First-principles data

At the r2SCAN+U level, ZnNiSi₂O₆ (C2/c, #15) shows a bulk modulus K of 109 GPa.
At the GW (G₀W₀@r2SCAN) level, Ca₂(C₂O₄)Cl₂·2H₂O (C2/m, #12) shows a theoretical energy gap of 7.24 eV.
At the PBEsol level, PbSn₄SeTe₄ (I4mm, #107) (under biaxial strain of +3% in the (100) plane) shows a min. optical phonon freq. at Γ (imag. as negative) of -70.13 cm-1.
According to r2SCAN, La2MnPt4Sn3 (P-4m2) has a ρλ product along the least favorable axis of 59.4 ×10⁻¹⁶ Ω m².
At the r2SCAN level, Mg₄ScS₅ (I4/mmm, #139) shows an ε2 at 0.5 eV excluding the intraband (Drude) term of 0.06, an ε2 at 0.75 eV excluding the intraband (Drude) term of 1.3, an ε2 at 1 eV excluding the intraband (Drude) term of 0.69, an ε2 at 1.25 eV excluding the intraband (Drude) term of 1.8, an ε2 at 1.5 eV excluding the intraband (Drude) term of 1.0 and an ε2 at 2 eV excluding the intraband (Drude) term of 0.90.
At the PET-OMat-S (machine-learned potential) level, Sr2IrCu (R3m) shows a cell volume per atom of 31.0 Å^3/atom.
According to r2SCAN+rVV10, Rb₃USn₂S₆ (C2/m, #12) has a U-site μ_spin magnitude (incl. SOC) of 1.12 Bohr magnetons.
At the r2SCAN+rVV10 level, orthorhombic Nb₂C(100) with an orthorhombic CuSe₂(001) overlayer shows a work of separation per unit area of 3.45 J m⁻², a shortest interatomic distance across the interface of 2.55 angstrom and a contact potential difference of 1.74 eV.